First-principles data

When ScCuZn2 (Cmcm, orthorhombic) is calculated with DFT (r2SCAN), the interband ε2 (3 eV) is 11 and the interband ε2 (5 eV) is 9.7.
When MnSiB (P21/m, monoclinic) is calculated with DFT (r2SCAN), the interband ε2 (3 eV) is 15 and the interband ε2 (5 eV) is 19.
We ran DFT (r2SCAN) on Y2MgN (P63/mmc) and found that its interband ε2 (3 eV) is 5.4 and its interband ε2 (5 eV) is 5.8.
When Ba2ZnGa3Sn4 (P-4m2, tetragonal) is calculated with DFT (r2SCAN), the interband ε2 (0.5 eV) is 37, the interband ε2 (0.75 eV) is 29, the interband ε2 (1 eV) is 19, the interband ε2 (1.25 eV) is 18, the interband ε2 (1.5 eV) is 22 and the interband ε2 (2 eV) is 28.
When Hf3Ru2Zn (P4/mmm, tetragonal) is calculated with DFT (r2SCAN), the interband ε2 (3 eV) is 15 and the interband ε2 (5 eV) is 13.
When FeCo2SnN (P4/mmm) is calculated with DFT (r2SCAN), the interband ε2 (0.5 eV) is 15, the interband ε2 (0.75 eV) is 29, the interband ε2 (1 eV) is 26, the interband ε2 (1.25 eV) is 20, the interband ε2 (1.5 eV) is 19 and the interband ε2 (2 eV) is 24.
When La2Pd2Au (P4/mbm, tetragonal) is calculated with DFT (r2SCAN), the interband ε2 (0.5 eV) is 70, the interband ε2 (0.75 eV) is 43, the interband ε2 (1 eV) is 31, the interband ε2 (1.25 eV) is 21, the interband ε2 (1.5 eV) is 17 and the interband ε2 (2 eV) is 12.
We ran DFT (r2SCAN) on CsCl-type GdZn and found that its interband ε2 (3 eV) is 10 and its interband ε2 (5 eV) is 4.8.
When Mg2Pd3Au4 (C2/m, monoclinic) is calculated with DFT (r2SCAN), the interband ε2 (3 eV) is 9.0 and the interband ε2 (5 eV) is 4.6.
When BaMg6Ge2 (P4/mmm, tetragonal) is calculated with DFT (r2SCAN), the interband ε2 (0.5 eV) is 33, the interband ε2 (0.75 eV) is 31, the interband ε2 (1 eV) is 36, the interband ε2 (1.25 eV) is 26, the interband ε2 (1.5 eV) is 28 and the interband ε2 (2 eV) is 27.
We ran DFT (r2SCAN) on SrAu2Ga2 (P4/nmm, tetragonal) and found that its interband ε2 (0.5 eV) is 76, its interband ε2 (0.75 eV) is 48, its interband ε2 (1 eV) is 31, its interband ε2 (1.25 eV) is 28, its interband ε2 (1.5 eV) is 26 and its interband ε2 (2 eV) is 18.
We ran DFT (r2SCAN) on LaFeNi3Cu (P-6m2, hexagonal) and found that its interband ε2 (3 eV) is 13 and its interband ε2 (5 eV) is 6.7.